Na4AgF5 (Immm), S on F's site, site 2d at 0.5 0 0.5, in the growth that favours it most; r2SCAN with HSE06 band edges (remark: further charges may be stable); defect formation energy at the valence band maximum (q = 0): 3.89 eV; defect formation energy at the valence band maximum (q = -1): 5.85 eV
bilayer with CdBr2 on top of WS2; r2SCAN+rVV10 with HSE06 band edges; conduction band discontinuity ΔEc (positive if higher in CdBr2): 0.285 eV
TiMoP (P-62m); r2SCAN meta-GGA; real dielectric function ε1(633 nm): 17; imaginary relative permittivity (2nk) at 633 nm: 40
RbAgH2Br4 (I222); r2SCAN+rVV10; energy above the convex hull: 24 meV/atom; cohesion energy: 2.56 eV/atom; D_calc: 4.02 g/cm³
InSiO3 (P-31m, no. 162), S substitutional on O; r2SCAN with HSE06 band edges (remark: further charges may be stable); ε(1+/0) − Ev: 1.66 eV; Ec − ε(1+/0): 2.70 eV; ε(0/2-) − Ev: 4.33 eV; Ec − ε(0/2-): 0.02 eV
Gd2Zn17 (P63/mmc), 155Gd Mössbauer spectrum; r2SCAN meta-GGA; mean isomer shift δ with respect to a source in SmPd3: 0.60 mm/s
MgPSe3 on GaS; r2SCAN+rVV10 with HSE06 band edges; conduction band discontinuity ΔEc (positive if higher in MgPSe3): -0.0399 eV
CaYRh2Zn (Imm2, no. 44), calculated at 300 K; r2SCAN meta-GGA; 50% thermal conductivity accumulation frequency: 56 cm^-1; 90% thermal conductivity accumulation frequency: 114 cm^-1
CuPd5 (R32); EAM (force field); V/N: 14.4 Å³/atom
CaAl2Si2-type BaCd2As2, (10-11) face, terminated by Cd over As, from the bulk band edges; r2SCAN+rVV10; valence band maximum below the vacuum level: 3.81 eV
Th4AuBi2As (P4/mmm, no. 123), (102) face; r2SCAN+rVV10; surface energy σ: 1.02 J/m²
PdPtF6 (R-3, no. 148); r2SCAN meta-GGA; average on-site harmonic force constant for palladium: 213 N/m; average on-site harmonic force constant for platinum: 810 N/m; average on-site harmonic force constant for fluorine: 156 N/m